Computed values

MgBeSe2 in No. 115 / r2SCAN meta-GGA / volume of the unit cell 85.81 Å³ / number of atoms in the cell 4
LiCoScF6 in No. 163 / r²SCAN+U / cell volume 211.0 Å³ / number of formula units Z 2
Ag2SiSSe2 in No. 36 / PET-OMAD-S (machine-learned potential) / unit-cell volume (Z = 4) 539.5 Å³
LaVN3 in No. 1 / r2SCAN meta-GGA / unit cell volume (Z = 2) 128.8 Å³
Ca3FeRuO8 in R3m / r2SCAN meta-GGA / unit cell volume (hexagonal axes) 504.0 Å³ / number of formula units Z 3
Ga6NP2As3 in No. 8 / r2SCAN meta-GGA / unit cell volume (Z = 2) 473.7 Å³ / volume per atom 19.74 Å³
HfZr3N in Pmn21 / r2SCAN meta-GGA / volume of the unit cell 192.0 Å³ / number of formula units Z 2 / volume per atom 19.20 Å³
wurtzite MgTe / TM / unit-cell volume 132.6 Å³ / number of formula units Z 2 / volume per atom 33.16 Å³
Zn2Ga3AlIn2 in No. 71 / DFT (PBEsol) / volume of the unit cell 297.6 Å³ / number of formula units Z 2 / volume per atom 18.60 Å³
Ba2MnAlN3 in No. 2 / r2SCAN meta-GGA / volume of the unit cell 235.9 Å³ / number of atoms in the cell 14
TaNbN2 in No. 44 / r2SCAN meta-GGA / conventional cell volume 173.1 Å³ / number of formula units Z 4
Fe5Pt3 in No. 123 / EAM (force field) / conventional cell volume 98.45 Å³ / number of formula units Z 1 / volume per atom 12.31 Å³